- CsCr2F6 (space group Imma): DFT-r2SCAN volume of the conventional unit cell 574.2 Å³, number of atoms in the cell 36
- In2Al3Sb5 (space group C222_1): r²SCAN+rVV10 volume of the conventional unit cell 1248 Å³, number of formula units Z 4
- CuAg3Si2Se6 (space group P1): DFT-r2SCAN volume of the conventional unit cell 283.9 Å³, number of atoms in the cell 12
- L10 iron palladium: DFT-PBEsol volume of the conventional unit cell 26.32 Å³, number of formula units Z 1
- Li2TaVO6 (space group R3): DFT-PBEsol volume of the conventional unit cell (hexagonal axes) 297.7 Å³, number of atoms in the cell 30, volume per atom 9.923 Å³
- Mg3Hg2STe4 (space group R3m): PET-OMat-S (machine-learned potential) volume of the conventional unit cell (hexagonal axes) 992.2 Å³, number of formula units Z 3, volume per atom 33.07 Å³
- Ag2FeSnS4 (space group Fmm2): SevenNet-0 (machine-learned potential) volume of the conventional unit cell (Z = 4) 740.1 Å³
- Zr3Pd4 (space group R-3): DFT-r2SCAN volume of the conventional unit cell (hexagonal axes, 42 atoms) 758.9 Å³, volume per atom 18.07 Å³
- Y2AsI2 (space group R-3m): optB86b-vdW volume of the conventional unit cell (hexagonal axes, Z = 3) 465.5 Å³
- Y2Rh3Ge5 (space group Ibam): DFT-r2SCAN volume of the conventional unit cell (40 atoms) 709.2 Å³, volume per atom 17.73 Å³
- Zn2Si2Bi3Sb (space group P1): DFT-PBEsol volume of the conventional unit cell (Z = 1) 234.0 Å³, volume per atom 29.24 Å³
- LaYPt4Pb4 (space group P4mm): DFT-PBEsol volume of the conventional unit cell (10 atoms) 238.1 Å³